Computed values

Calculations on Cu2ZnGa2Se5 (Cm) with DFT-r2SCAN yield a min. optical phonon freq. at Γ (imag. as negative) of 48.79 cm⁻¹.
With DFT-r2SCAN, we obtain for CoNi7 (P-6m2) a frequency-pressure slope of the highest phonon mode of 3.3 cm-1/GPa, a Grüneisen parameter of the highest-frequency mode of 2.50, a min. Grüneisen γ (modes ≥ 50 cm-1) of 1.6 and a volumetric elastic modulus of 221 GPa.
Calculations on Cu3ErS3 (R-3) with DFT-r2SCAN yield a bulk modulus K of 86 GPa.
With DFT-r2SCAN, we obtain for Ag4Mg2Sr (I4/mmm) a bulk modulus K of 57 GPa.
With rev-vdW-DF2, we obtain for Al3Ga5Te3Se5 (P3m1) an electron band mass of 0.12 m_e.
Calculations on PtHo7I12 (R-3) with r²SCAN+rVV10 yield a modulus of elasticity in shear of 16.5 GPa, an elastic modulus (E) of 40.7 GPa, a negative ratio of transverse to axial strain of 0.23, a theoretical density of 6.68 g/cm3, a bulk modulus (K) of 25.4 GPa and an A^U of 0.16. When PtHo7I12 (R-3) is measured, the density is 6.452 g/cm³ (single crystal, 293 K, X-ray density, single-crystal X-ray diffraction).
With DFT-r2SCAN, we obtain for Os7Tc2C (P-6m2) an enthalpy of formation of 0.0 eV/atom.
With DFT-r2SCAN, we obtain for In4RhLa (Pmma) an average La Bader charge of 1.38 e, an average Rh Bader charge of -1.06 e and an average In Bader charge of -0.08 e.
Calculations on Ti2NbB4 (Immm) with DFT-r2SCAN yield a mean atomic volume of 10 Å³ per atom.
Calculations on Sm2Te (R-3m) with DFT-HSE06 (remark: 4f moments left out) yield a total magnetic moment per atom of 0.1 Bohr magnetons per atom.
Calculations on Ca2GeN2 (P42/mbc) with DFT-r2SCAN yield a mean atomic volume of 16 Å³ per atom.
Calculations on UFeBa2O6 (Fm-3m) (temperature: 300 K) with r²SCAN+U yield a frequency at 50% cumulative lattice thermal conductivity of 76 cm⁻¹ and a frequency at 90% cumulative lattice thermal conductivity of 282 cm⁻¹.
With DFT-r2SCAN, we obtain for Sb at the Te position (Sb_Te) (site 3 of 6) in Zn3Cd2MgTe6 (Pm) (substituted fraction x = 1/12) an a-axis length of 7.769 angstrom, a lattice parameter b of 4.399 angstrom, a cell length c of 11.08 angstrom, an average of the 4 shortest interatomic distances from the doping site of 2.688 angstrom and a ΔV/V (per-atom volumes) of -0.112 %.
Calculations on SrCsBrCl2 (P4/mmm) with DFT-HSE06 yield a calculated smallest direct gap of 6.15 eV, a calculated energy gap including spin-orbit interaction of 5.87 eV and a calculated smallest direct gap including spin–orbit coupling (SOC) of 6.03 eV.
With DFT-r2SCAN, we obtain for a-Cu67W33 (at.%) (remark: a learned potential made the glass; the alloy has partly unmixed; some cells are partly ordered; this method failed its lab check) a thermal conductivity κ at 600 K of 11.8 W/(m K).
With DFT-r2SCAN, we obtain for Be2Li2O3 (C2/c) a 2p-projected electron count per O site in the occupied bands of 5.2 and a band center ε_2p − E_VBM of occupied O states of -2.25 eV.